{"formula": "AgGe2BO6", "sg": "C2/c", "xc": "r2SCAN", "electron effective mass at 13° from the c axis [mₑ]": 0.34, "effective mass of electrons in the plane perpendicular to that direction [mₑ]": 0.45}
{"formula": "Rb4CaBr6", "sg": "R-3c", "case": "(10-11) surface, ending in Rb over Br, from the bulk band edges", "xc": "r²SCAN+rVV10", "VBM depth below vacuum [eV]": 6.31}
{"formula": "Fe2Al3", "sg": "No. 139", "xc": "r2SCAN", "imaginary part of the dielectric constant due to interband transitions at 0.5 eV": 25, "imaginary part of the dielectric constant due to interband transitions at 0.75 eV": 17, "imaginary part of the dielectric constant due to interband transitions at 1 eV": 15, "imaginary part of the dielectric constant due to interband transitions at 1.25 eV": 14, "imaginary part of the dielectric constant due to interband transitions at 1.5 eV": 21, "imaginary part of the dielectric constant due to interband transitions at 2 eV": 16}
{"formula": "zinc phosphide", "sg": "No. 206", "xc": "r2SCAN", "computed E_g (direct) [eV]": 0.62, "measured": "Zn3P2 (P42/nmc): band gap 1.5 eV (300 K, direct)"}